{"formula": "HfBr", "sg": "R3̄m, #166", "xc": "rev-vdW-DF2", "formation energy [eV per atom]": -0.98}
{"formula": "K₂Hf₂CBi₂", "sg": "I4/mmm, #139", "xc": "LDA", "formation energy [eV per atom]": -0.41}